Calculated properties

compound & symmetry & method & result \\
\hline
perovskite Mn$_{2}$CrSbO$_{6}$ & - & r2SCAN & unit cell volume 211.2 Å³; number of formula units Z 2; volume per atom 10.56 Å³ \\
Ni$_{7}$SbP$_{2}$ & I4/mmm & r2SCAN & unit cell volume (Z = 2) 240.6 Å³; volume per atom 12.03 Å³ \\
LiOCN & R3m & r2SCAN & unit cell volume (hexagonal axes) 129.2 Å³; number of atoms in the cell 12 \\
cubic MoO$_{3}$ & - & PBEsol & unit cell volume 54.40 Å³; number of atoms in the cell 4; volume per atom 13.60 Å³ \\
KB$_{5}$C & P4/mmm & r2SCAN & unit cell volume (Z = 2) 140.0 Å³; volume per atom 10.00 Å³ \\
Ti$_{9}$Zn$_{3}$CN$_{2}$ & P$\bar{3}$m1 & r2SCAN & unit cell volume (Z = 1) 207.8 Å³ \\
MgRhAg & P3m1 & r2SCAN & unit cell volume 94.20 Å³; number of formula units Z 2; volume per atom 15.70 Å³ \\
Ti$_{5}$O & C2/c & r2SCAN & unit cell volume (Z = 4) 356.9 Å³; volume per atom 14.87 Å³ \\
Rb$_{2}$Hg$_{3}$Sn$_{2}$F$_{12}$ & C2/m & r2SCAN+rVV10 & unit cell volume (38 atoms) 648.3 Å³ \\
Mg$_{3}$Pt$_{2}$Cu & Cmmm & vdW-DF-cx & unit cell volume (Z = 2) 188.3 Å³ \\
Hf$_{2}$GeSiTe$_{8}$ & Pmmm & PBE & unit cell volume 380.1 Å³; number of formula units Z 1; volume per atom 31.67 Å³ \\
Ca7Cd4Sb4Te5 & P-3m1 & r2SCAN+rVV10 & unit cell volume (Z = 1) 608.8 Å³ \\
Sc3ZrN3 & I-43m & r2SCAN & unit cell volume 747.6 Å³; number of atoms in the cell 56 \\
CuSbS$_{3}$ & R$\bar{3}$ & r2SCAN+rVV10 & unit cell volume (hexagonal axes, Z = 6) 620.7 Å³ \\
tetragonal Ge$_2$Mn$_2$Y & I4/mmm & BEEF-vdW & unit cell volume (10 atoms) 168.8 Å³ \\
V$_{6}$Mn$_{5}$Ru & Immm & r2SCAN & unit cell volume (24 atoms) 321.1 Å³ \\